clausthalite (PbSe) / PET-OMat-S (machine-learned potential) / cell volume (8 atoms): 240.3 Å³
AlKSi (F-43m) / PET-OMat-S (machine-learned potential) / cell volume: 309.4 Å³ / number of formula units Z: 4 / volume per atom: 25.78 Å³
Zr3CN (R3c) / PBEsol / cell volume (hexagonal axes): 437.8 Å³ / number of atoms in the cell: 30
BiYSe3 (Pnma) / HSE06+D3 / cell volume (Z = 4): 498.0 Å³
PtHfSSe3 (Cm) / LDA / cell volume: 249.1 Å³ / number of atoms in the cell: 12 / volume per atom: 20.76 Å³
Mn3WB4 (Cm) / r²SCAN / cell volume (16 atoms): 145.8 Å³
ThO2 (Fm-3m) / vdW-DF2 / cell volume: 188.2 Å³ / number of atoms in the cell: 12
TaCo2Al (P4/mmm) / HSE06 / cell volume: 49.77 Å³ / number of atoms in the cell: 4 / volume per atom: 12.44 Å³
Hg2Cd2MgO5 (P1) / MACE-MPA-0 (machine-learned potential) / cell volume: 164.8 Å³ / number of formula units Z: 1 / volume per atom: 16.48 Å³
Cu2SiSSe2 (Cmc2_1) / PBEsol / cell volume (24 atoms): 456.5 Å³
V2Rh (Fd-3m) / rSCAN / cell volume (Z = 8): 316.1 Å³ / volume per atom: 13.17 Å³
Ga2SO2(SO4)2F2 (C2) / r2SCAN+rVV10 / cell volume: 456.6 Å³ / number of formula units Z: 2
Ni4PtCo4 (I4/mmm) / PET-OMat-S (machine-learned potential) / cell volume (18 atoms): 205.1 Å³
AlGaN2 (P3m1) / PBEsol / cell volume: 43.70 Å³ / number of formula units Z: 1
RuCs4O4 (I4/m) / HSE06 (remark: not the ground state) / cell volume: 453.2 Å³ / number of formula units Z: 2
GaMoAs (P4/nmm) / r2SCAN+SOC / cell volume (Z = 2): 94.45 Å³